| Formula | Symmetry | Theory | Unit cell volume (Z = 2) [Å³] |
|---|---|---|---|
| Sn2CdSe2Te | Imm2 | DFT (PBEsol) | 319.9 |